Calculations on GaCuPd<sub>6</sub> (space group P4/mmm) with r²SCAN yield a field gradient Vzz (Cu) of 0.38 ×10²¹ V/m², a field gradient's asymmetry (Cu) of 0.00, a quadrupole coupling size (Cu) of 2.02 MHz, a highest NQR line (Cu) of 1.01 MHz, a field gradient Vzz (Ga) of 0.14 ×10²¹ V/m² and a field gradient's asymmetry (Ga) of 0.00.
With r²SCAN, we obtain for RhCrV<sub>4</sub> (space group Cmmm) a formation energy of -0.21 eV per atom.
With r2SCAN shifted to the HSE06 gap, we obtain for ScAg<sub>2</sub>SrF<sub>8</sub> (space group P-1) a refractive index at long wavelengths of 2.58, an electronic permittivity of 6.66, a refractive index at 589 nm of 1.46, a birefringence at long wavelengths of 2.202, a birefringence at 589 nm of 0.699 and an onset of direct absorption at 1 per μm of 0.70 eV.
With r²SCAN, we obtain for Sn<sub>2</sub>Mg<sub>2</sub>Sr (space group P4/nmm) a nearest neighbours (Mg–Sn) of 2.76 Å, a nearest neighbours (Sn–Sn) of 2.86 Å, a nearest neighbours (Sr–Mg) of 3.62 Å and a nearest neighbours (Sr–Sn) of 3.65 Å.
With r²SCAN, we obtain for Zn<sub>2</sub>AuTi (space group F-43m) a formation energy of -0.28 eV per atom.
Calculations on NpRhBaS<sub>3</sub> (space group P2<sub>1</sub>/m) with r²SCAN yield a formation energy of -1.74 eV per atom.
As measured, PtMn3 (cubic, Pm-3m) has an ordered moment of 3 μB (for Mn, 77 K). Calculations on PtMn<sub>3</sub> (space group Pm-3n) (spins 120° order) with PBEsol yield a density of states within about 0.2 eV of the Fermi level of 1.544 states/eV per atom, a largest spin moment on one atom of 1.636 μB and an energy relative to the parallel start of -35.21 meV per Mn atom.
Calculations on CuAl (space group Pnma) with r²SCAN yield an elastic constant (C44) of 88.5 GPa, an elastic constant (C55) of 59.3 GPa and an elastic constant (C66) of 77.0 GPa.